Calculated properties

1. Na₂CaCl₄ [I4̄2d, #122]: r2SCAN+rVV10 formation energy from the elements -2.4 eV per atom
2. MnB3 [P-6m2]: DFT (r2SCAN) formation energy from the elements -0.2 eV per atom
3. Li2HgSnSe4 [I-42m]: r2SCAN+rVV10 formation energy from the elements -0.8 eV per atom
4. Al3N2P [Imm2]: PBE+D3(BJ) (remark: doubtful: it includes the strain energy of another functional's geometry) formation energy from the elements -1.0 eV per atom
5. Hf₂NiP [P2₁/m, #11]: DFT (r2SCAN) formation energy from the elements -1.0 eV per atom
6. RbAg2AsS4 [I-42m]: DFT (r2SCAN) formation energy from the elements -0.5 eV per atom
7. GaBP₂ [R3m, #160]: DFT (r2SCAN) formation energy from the elements -0.2 eV per atom
8. PtCuIn₃Sn [R3m, #160]: r2SCAN+rVV10 formation energy from the elements -0.3 eV per atom
9. Sc₇Pt₂Te₂ [Imm2, #44]: DFT (r2SCAN) formation energy from the elements -1.1 eV per atom
10. PtAlCu₂ [I4̄m2, #119]: DFT (r2SCAN) formation energy from the elements -0.5 eV per atom
11. HfTiNbN3 [I4mm]: PET-MAD-S 1.6 (machine-learned potential) formation energy from the elements -1.7 eV per atom
12. CoFe₄GaO₈ [R3m, #160]: r2SCAN+U formation energy from the elements -1.7 eV per atom